Simulation summary

According to HSE06, Sc2Fe3Si (P63/mmc) (remark: other calculations of this phase find no net moment) has a total magnetic moment of 5.90 μB per formula unit. According to PBEsol, Li4CuCl5 (C2/m) has a total magnetic moment of 0.00 μB per formula unit.